First-principles data

Crystal  Space group  Theory  Result
HfTl2Si3O9  P63/m, hexagonal  r2SCAN  d_NN(Si–O) 1.60 angstrom; d_NN(Hf–O) 2.07 angstrom; d_NN(Tl–O) 2.90 angstrom
Cu2Pd3Y  P6/mmm, hexagonal  r2SCAN  d_NN(Pd–Cu) 2.54 angstrom; d_NN(Y–Cu) 3.07 angstrom
SnRu2Sc  P4/mmm, tetragonal  r2SCAN  d_NN(Ru–Sn) 2.74 angstrom; d_NN(Sc–Ru) 2.80 angstrom
Pt3NiSc2  Cmmm, orthorhombic  r2SCAN  d_NN(Sc–Pt) 2.68 angstrom; d_NN(Sc–Ni) 2.73 angstrom
PuSr2O5  C2/c, monoclinic  r2SCAN  d_NN(Pu–O) 1.94 angstrom; d_NN(Sr–O) 2.45 angstrom
PuSrGeO5  C2/c, monoclinic  r2SCAN  d_NN(Ge–O) 1.77 angstrom; d_NN(Pu–O) 2.10 angstrom; d_NN(Sr–O) 2.43 angstrom
Nowotny–Juza CdLiAs  -  r2SCAN  d_NN(Cd–As) 2.72 angstrom; d_NN(Li–As) 2.72 angstrom
In2Ir4SrGe4  I-42m, tetragonal  r2SCAN  d_NN(Ir–Ge) 2.37 angstrom; d_NN(Ir–In) 2.77 angstrom; d_NN(Sr–Ge) 3.23 angstrom
ZnAgPdHf  F-43m, cubic  r2SCAN  d_NN(Hf–Ag) 2.79 angstrom; d_NN(Hf–Pd) 2.79 angstrom; d_NN(Pd–Zn) 2.79 angstrom
CuSrSi  P-6m2, hexagonal  r2SCAN  d_NN(Cu–Si) 2.36 angstrom; d_NN(Sr–Cu) 3.33 angstrom
AlPt6Pd5  Cmmm, orthorhombic  r2SCAN  d_NN(Pd–Pt) 2.70 angstrom; d_NN(Pt–Al) 2.71 angstrom; shortest Pd–Pd bond length 2.75 angstrom
C14H18Cl2CrN2  P-1, triclinic  r2SCAN+rVV10  d_NN(H–C) 1.08 angstrom; d_NN(N–C) 1.35 angstrom; d_NN(N–Cr) 2.09 angstrom; d_NN(Cr–Cl) 2.34 angstrom
K2ThBr2Cl4  I4/mmm  r2SCAN+rVV10  d_NN(Th–Cl) 2.66 angstrom; d_NN(Th–Br) 2.84 angstrom; d_NN(K–Br) 3.66 angstrom
ZnCo2MnC  P4/mmm, tetragonal  r2SCAN  d_NN(Co–C) 1.88 angstrom; d_NN(Mn–C) 1.96 angstrom; d_NN(Mn–Zn) 2.66 angstrom
SnGa6Zn  P-1, triclinic  r2SCAN  d_NN(Zn–Ga) 2.58 angstrom; shortest Ga–Ga bond length 2.69 angstrom; d_NN(Ga–Sn) 2.90 angstrom
Mg3Ga7  C2/m  r2SCAN  d_NN(Mg–Ga) 2.86 angstrom; shortest Ga–Ga bond length 2.88 angstrom
C12H13CuNO3  P-1, triclinic  r2SCAN+rVV10  d_NN(H–C) 1.08 angstrom; d_NN(C–O) 1.29 angstrom; d_NN(N–C) 1.33 angstrom; d_NN(Cu–O) 1.91 angstrom
MgPd3Al6  P21/m  r2SCAN  d_NN(Pd–Al) 2.49 angstrom; d_NN(Mg–Al) 2.71 angstrom
Co6OF11  Amm2  r2SCAN+U  d_NN(Co–O) 1.73 angstrom; d_NN(Co–F) 1.99 angstrom
KClF  I4/mmm, tetragonal  r2SCAN  shortest Cl–Cl bond length 2.08 angstrom; d_NN(Cl–F) 2.41 angstrom; d_NN(K–F) 2.61 angstrom
ReCdSr2O6  C2/m, monoclinic  r2SCAN  d_NN(Re–O) 1.87 angstrom; d_NN(Cd–O) 2.24 angstrom; d_NN(Sr–O) 2.52 angstrom
K2NaFeO3  Cmme  r2SCAN+U  d_NN(Fe–O) 1.86 angstrom; d_NN(Na–O) 2.31 angstrom; d_NN(K–O) 2.75 angstrom
Al3La8Ge9  C2/m, monoclinic  r2SCAN  shortest Ge–Ge bond length 2.64 angstrom; d_NN(Al–Ge) 2.72 angstrom; d_NN(La–Ge) 3.13 angstrom
Cr3AlMn2Se8  R-3m, rhombohedral  r2SCAN  d_NN(Mn–Se) 2.51 angstrom; d_NN(Al–Se) 2.55 angstrom; d_NN(Cr–Se) 2.56 angstrom
Sn4FeMg  I4/mcm, tetragonal  r2SCAN  d_NN(Fe–Sn) 2.85 angstrom; d_NN(Mg–Fe) 2.89 angstrom
RhCoSb2  P-3m1, trigonal  r2SCAN  d_NN(Co–Sb) 2.59 angstrom; d_NN(Rh–Sb) 2.68 angstrom
Zn8Au6Mg  R-3, rhombohedral  r2SCAN  d_NN(Au–Zn) 2.54 angstrom; d_NN(Mg–Au) 2.71 angstrom
BaGeO3  P-1, triclinic  r2SCAN  d_NN(Ge–O) 1.72 angstrom; d_NN(Ba–O) 2.56 angstrom
Na4Pd3IrO8  C2/m  r2SCAN  d_NN(Ir–O) 1.99 angstrom; d_NN(Pd–O) 2.02 angstrom; d_NN(Na–O) 2.26 angstrom
RhHo2Si3  P63/mmc, hexagonal  r2SCAN  d_NN(Rh–Si) 2.35 angstrom; shortest Si–Si bond length 2.35 angstrom; d_NN(Ho–Rh) 2.99 angstrom; d_NN(Ho–Si) 3.01 angstrom
BaCaAgBi  F-43m  r2SCAN+rVV10  d_NN(Ba–Bi) 3.47 angstrom; d_NN(Ca–Ag) 3.47 angstrom
Sc2Nd2BaO7  P42/mnm, tetragonal  r2SCAN  d_NN(Sc–O) 2.07 angstrom; d_NN(Nd–O) 2.29 angstrom; d_NN(Ba–O) 2.75 angstrom